Calculated properties

Formula, Space group, Theory, Result
CrLa2N3, "Immm, #71", r²SCAN, cell volume V 183.6 Å³; number of formula units Z 2; volume per atom 15.30 Å³
Pt2AgGa2, P4/mbm, PET-MAD-S 1.6 (machine-learned potential), volume of the unit cell 158.1 Å³; number of atoms in the cell 10